Task: estimate the DFT-r2SCAN result for MgH$_2$ (space group Pbca).
Answer: effective electron mass in the a direction 0.42 m_0, conduction-band effective mass along b 0.68 m_0 and electron effective mass along [001] 1.0 m_0

Q: What does DFT-r2SCAN give for Rb2SeO4 (space group Pnma)?
A: The effective electron mass in the a direction is 0.54 m_0, the conduction-band effective mass along b is 0.55 m_0 and the electron effective mass along [001] is 0.56 m_0.

Task: estimate the r2SCAN+rVV10 result for Al$_2$SnBr$_8$ (space group C2/m).
Answer: electron effective mass m$_e$* at 3° from a 0.97 m_0, electron effective mass along a direction 3° from the reciprocal axis c* 1.4 m_0 and conduction-band effective mass along b 2.7 m_0

Q: What does r2SCAN+rVV10 give for NaMgBr3 (space group P-6c2)?
A: The electron eff. mass (ab plane) is 0.34 m_0 and the electron effective mass along [001] is 0.29 m_0.

Q: What does r2SCAN+rVV10 give for CsHfSe$_2$F (space group P2$_1$/m)?
A: The conduction-band effective mass along b is 0.25 m_0.

Q: What does r2SCAN+rVV10 give for the cesium bismuth uranium selenide Cs2Bi2USe6 (space group No. 12)?
A: The electron effective mass m$_e$* at 5° from a is 23 m_0 and the conduction-band effective mass along b is 34 m_0.

Q: What does r2SCAN+rVV10 give for Cd$_2$PbSb$_2$ (space group P$\bar{3}$m1)?
A: The electron eff. mass (ab plane) is 0.12 m_0 and the electron effective mass along [001] is 0.13 m_0.

Task: estimate the r2SCAN+rVV10 result for Tl3CeBi2Se6 (space group C2/m).
Answer: m$_e$* at 12° from [10$\bar{1}$] 0.15 m_0, conduction-band effective mass along b 0.33 m_0 and m$_e$* at 16° from [101] 0.43 m_0

Task: estimate the r2SCAN+rVV10 result for CsSnBrF2 (space group Cm).
Answer: electron effective mass m$_e$* at 17° from a 0.49 m_0, conduction-band effective mass along b 0.60 m_0 and electron effective mass along a direction 17° from the reciprocal axis c* 1.4 m_0

Q: What does r2SCAN+U give for MgTiF$_5$ (space group C2/c)?
A: The electron effective mass along [001] is 20 m_0.

Q: What does r2SCAN+U give for scheelite-type TbCrO$_4$?
A: The electron eff. mass (ab plane) is 1.6 m_0 and the electron effective mass along [001] is 5.3 m_0.

Q: What does r2SCAN+rVV10 give for Te$_2$O$_3$F$_3$ (space group R$\bar{3}$)?
A: The electron eff. mass (ab plane) is 1.7 m_0 and the electron effective mass along [001] is 1.6 m_0.

Q: What does r2SCAN+rVV10 give for LiY$_4$BiS$_8$ (space group R3m)?
A: The electron eff. mass (ab plane) is 0.64 m_0 and the electron effective mass along [001] is 0.87 m_0.

Task: estimate the r2SCAN+rVV10 result for Ba$_3$P$_2$O (space group Pbam).
Answer: electron effective mass along [001] 0.61 m_0, conduction-band effective mass along b 1.5 m_0 and effective electron mass in the a direction 3.0 m_0

Q: What does DFT-r2SCAN give for rhombohedral NaNbO$_3$ (space group R3c)?
A: The electron eff. mass (ab plane) is 1.4 m_0 and the electron effective mass along [001] is 1.0 m_0.

Task: estimate the r2SCAN+rVV10 result for Bi$_4$Po$_3$S$_3$ (space group R3m).
Answer: electron eff. mass (ab plane) 0.21 m_0 and electron effective mass along [001] 0.34 m_0